Computed values

When Mn₇Fe (space group Fm-3m) is calculated with MS-PBEl, the density of states within about 0.2 eV of the Fermi level is 1.292 states/eV per atom.

We ran LAK on CuZnAs (space group P6₃mc) and found that its density of states within about 0.2 eV of the Fermi level is 0.036 states/eV per atom.

When ordered Ga₀.₅Al₁.₅NAs (space group Cm) is calculated with r²SCAN+D4, the density of states within about 0.2 eV of the Fermi level is 0.019 states/eV per atom.

We ran r²SCAN+rVV10 on MgMnRu₄Ga₂ (space group P4/mmm) (pressure: 7.5 GPa) and found that its density of states within about 0.2 eV of the Fermi level is 0.689 states/eV per atom, its spin polarisation near the Fermi level is 24.88 % and its largest spin moment on one atom is 2.987 μB.

When NbWS₂Te₂ (space group P-6m2) is calculated with rVV10, the density of states within about 0.2 eV of the Fermi level is 0.894 states/eV per atom, the shear modulus (Hill average) is 24.42 GPa, the Young's modulus (Hill average) is 62.19 GPa, the elastic constant C11 is 122.9 GPa, the elastic constant C12 is 40.97 GPa and the elastic constant C13 is 17.82 GPa.

When CuAl2-type AgIn₂ is calculated with HISS, the density of states within about 0.2 eV of the Fermi level is 0.307 states/eV per atom.

We ran PBEsol on Hf6PtAl2 (space group P-62m) (-1% biaxial strain in the (11-20) plane) and found that its density of states within about 0.2 eV of the Fermi level is 0.843 states/eV per atom, its energy relative to the unstrained cell is 2.815 meV/atom and its mean in-plane stress, positive in tension is -2.299 GPa.

We ran r²SCAN+SOC on Pt5InGe (space group P4/mmm) (+0.75% biaxial strain in the (001) plane) and found that its density of states within about 0.2 eV of the Fermi level is 0.481 states/eV per atom.

When Pb₂HfNbO₆ (space group Fm-3m) is calculated with r²SCAN+rVV10, the density of states within about 0.2 eV of the Fermi level is 0.430 states/eV per atom.

When CaIn₄Zn₂ (space group I4/mmm) is calculated with r²SCAN+SOC, the density of states within about 0.2 eV of the Fermi level is 0.281 states/eV per atom.

When Ta₅Ru (space group Cmmm) (shear strain of +4.5% between the [010] and [100] directions) is calculated with r2SCAN, the density of states within about 0.2 eV of the Fermi level is 0.713 states/eV per atom, the energy relative to the unstrained cell is 6.956 meV/atom and the shear stress is 3.189 GPa.

We ran HSEsol on diyttrium carbide electride (shear strain of +5.4% between the [0001] and [11-20] directions) and found that its density of states within about 0.2 eV of the Fermi level is 0.507 states/eV per atom and its mean Fermi velocity is 3.776 10⁵ m/s.

We ran r²SCAN+D3(BJ) on TaWSe₃Te (space group P3m1) (shear strain of +3% between the [0001] and [1-100] directions) and found that its density of states within about 0.2 eV of the Fermi level is 0.489 states/eV per atom, its energy relative to the unstrained cell is 0.754 meV/atom and its shear stress is 0.324 GPa.

We ran r2SCAN on ordered LuSe₀.₂₅S₀.₇₅ (space group Cmmm) (using the Sc₄SeS₃ cell parameters) and found that its density of states within about 0.2 eV of the Fermi level is 0.311 states/eV per atom.

When the (11-20) surface of MgLaNi2P2 (space group P-3m1) (4.0 Å film) is calculated with N12, the density of states within about 0.2 eV of the Fermi level is 0.590 states/eV per atom.

When the (010) surface plane of Cu₂SiSe₃ (space group Imm2) (t_film = 11.5 Å) is calculated with vdW-DF3-opt1, the density of states within about 0.2 eV of the Fermi level is 0.077 states/eV per atom.